Computed values

* σ-AlTa2: r²SCAN mean Bader charge (Ta) 0.03 e, mean Bader charge (Al) -0.06 e
* ZrHf14MnO32 [No. 1]: r²SCAN (remark: the magnetic order is undecided) largest atomic moment 2.54 μB, magnetisation 0.06 T, lead of parallel spins over the best other order 0.0 meV per magnetic atom
* LiMnC2O6 [No. 2], at a temperature of 300 K: r2SCAN+U lattice thermal conductivity (a) 7.7 W/(m K), lattice thermal conductivity (b) 5.5 W/(m K), lattice thermal conductivity (c) 4.1 W/(m K)
* CuSrGe [No. 194]: PBEsol (remark: without LO-TO splitting) highest zone-center phonon 229 cm⁻¹
* GaTi8C4 [No. 87], (001)-oriented surface, outermost layer GaTi8C4, subsurface GaTi8C4: r²SCAN tensile surface stress averaged over directions 0.9 N/m
* Al3NbO6 [P21/c]: r²SCAN density 4.57 g/cm³, energy above competing phases 35 meV/atom, cohesive energy 6.52 eV/atom
* Li2AgF6 [P42/mnm]: r²SCAN theoretical band gap 0.7 eV
* HfO2 [No. 29], ε_[100] = -0.5%, uniaxial: HSE06+BSE binding energy of the lowest direct exciton 0.604 eV, energy of the lowest bright exciton 5.729 eV, refractive index at 589 nm with excitons 2.247; vs observed: unstrained HfO2 (phase not stated): refractive index 1.95 (infrared)
* Sr2O(OH)2 [P-3m1]: HSE06 theoretical least direct gap 5.06 eV, theoretical band gap with spin-orbit coupling 5.04 eV
* Ir4Rh3Cr2 [No. 12]: r²SCAN largest spin moment within a sphere 2.51 μB
* C16H24Cu3N2O22 [P-1]: r2SCAN+rVV10 Curie temperature 0.34 K, mean field temperature 2.1 K, Curie Weiss temperature -1.5 K, magnon bandwidth 1.1 meV
* Sc5CuTe8 [No. 216]: r2SCAN+rVV10 and r2SCAN electron Frohlich coupling 0.597, electron polaron binding 17 meV, electron polaron mass 0.58 m_e, hole Frohlich coupling 0.752, hole polaron binding 22 meV, hole polaron mass 1.1 m_e
* wurtzite ZnO [P63mc], Ga on Zn's site next to Ga on Zn's site: HSE06 net spin moment (charge +2) 0 μB
* Sr5Cu2Zn5 [C2/m]: r²SCAN width of hyperbolic range 0.00 eV, mean interband ε2 from 800 to 2500 nm 38
* Mo3WN4 [P-6m2], -1.6% uniaxial strain along [11-20]: r²SCAN (remark: without LO-TO splitting) highest zone-center phonon 609 cm⁻¹
* tetragonal ZrSrO3, substitutional Li impurity at the Sr site: r2SCAN with HSE06 band edges (remark: further charges may be stable; The perfect crystal gains by a distortion that a defect or a carrier set off in another calculation, so it is probably unstable at 0 K, and these numbers are for the undistorted form) zero phonon line (electron capture at charge 0) 4.19 eV, emission peak if radiative (electron capture at charge 0) 3.14 eV, emission width at 300 K (electron capture at charge 0) 0.65 eV
* Zn2InNO2 [Cmc21], on the lattice of Zn2GaNO2: r2SCAN-L theoretical smallest direct gap 0.537 eV
* InNaGe2O6 pyroxene, neutral Ge vacancy, 40-atom host supercell, chemical potentials taken from the elemental phases: MACE-MPA-0 (machine-learned potential) formation energy 8.9 eV
* Ca4Zn2SbAsBi2 [No. 8]: LDA (remark: doubtful: it includes the strain energy of another functional's geometry) formation energy -0.8 eV per atom
* Os2Mn3Ba5O15 [No. 166]: r2SCAN+U density 7.12 g/cm³, energy above competing phases 14 meV/atom, states at Fermi level 0.20 per eV per atom
* BaGa2O4 [Cmc21]: r²SCAN theoretical non-polar reference's band gap 3.04 eV
* chalcopyrite CdSiAs2, substitutional Li impurity at the Cd site, in the growth regime where the defect forms most readily: r2SCAN with HSE06 band edges formation energy with Fermi level at valence band top (charge 0) 0.76 eV, formation energy with Fermi level at valence band top (charge -1) 0.78 eV
* Fm-3m HfC (100)/P4/mmm NbRu (101) interface, lattice match 3: r2SCAN+rVV10 work of separation 3.41 J/m², shortest distance across 2.13 Å, contact potential -0.216 eV
* AlGaAgLiS4 [No. 82]: HSE06 theoretical least direct gap 3.68 eV, density 3.40 g/cm³, energy above competing phases 0 meV/atom